First-principles data

| Formula | Space group | Functional | Result |
|---|---|---|---|
| Sn₂SiS₄ | P2₁/c, monoclinic | r²SCAN+rVV10 | centroid of the Sn-projected phonon DOS 82 cm⁻¹; centroid of the Si-projected phonon DOS 387 cm⁻¹; centroid of the S-projected phonon DOS 235 cm⁻¹ |
| Y2InGa2 | P4/mbm | r²SCAN | worst-axis resistivity scaling figure of merit ρ_0 × λ 19.4 ×10⁻¹⁶ Ω m² |